First-principles data

At the DFT-r2SCAN level, F6 Ga1 Ta1 (Fm-3m) shows a cell volume (32 atoms) of 742.7 Å³ and a volume per atom of 23.21 Å³. At the MACE-MPA-0 (machine-learned potential) level, LiSiNO (Pmmn) shows a cell volume (8 atoms) of 63.72 Å³. According to DFT-PBEsol, La2CrGa6 (Fm-3m) (remark: not the ground state) has a cell volume (36 atoms) of 701.7 Å³ and a volume per atom of 19.49 Å³. At the DFT-r2SCAN level, B1 N3 Zn3 (P6<sub>3</sub>/mmc) shows a cell volume of 162.7 Å³ and a number of atoms in the cell of 14. According to r2SCAN+U, Cu3 Mn1 O4 (C2/m) has a cell volume (Z = 2) of 178.9 Å³. At the PET-MAD-S 1.6 (machine-learned potential) level, Be1 Se4 Zn3 (I-42m) shows a cell volume (16 atoms) of 339.2 Å³ and a volume per atom of 21.20 Å³. At the DFT-r2SCAN level, Ra2ScAmO6 (Fm-3m) shows a cell volume of 622.8 Å³, a number of formula units Z of 4 and a volume per atom of 15.57 Å³. According to DFT-r2SCAN, As1 Hf1 Mn1 (P2<sub>1</sub>/m) has a cell volume (Z = 6) of 287.5 Å³. At the DFT-r2SCAN level, Be1 Mg3 S4 (R-3m) shows a cell volume (hexagonal axes, 24 atoms) of 390.8 Å³. According to DFT-r2SCAN, L12 HfAl<sub>3</sub> has a cell volume (4 atoms) of 67.00 Å³ and a volume per atom of 16.75 Å³. According to DFT-PBEsol, CoNiIn2 (P4/mmm) has a cell volume of 59.09 Å³ and a number of formula units Z of 1. According to SCAN, Mg2Cu (Fddd) has a cell volume (Z = 16) of 839.0 Å³. At the PET-OMat-S (machine-learned potential) level, Al1 N4 Sc1 Y2 (Cm) shows a cell volume of 243.7 Å³ and a number of formula units Z of 2. At the rVV10 level, CsVO3 (Pbcm) shows a cell volume of 382.0 Å³ and a number of atoms in the cell of 20. At the DFT-PBE level, Ca1 Co1 N1 (P4<sub>2</sub>/mmc) shows a cell volume (Z = 2) of 89.70 Å³. At the r2SCAN+rVV10 level, As1 Ga1 Ni5 Zn3 (Cm) shows a cell volume of 235.0 Å³ and a number of formula units Z of 2.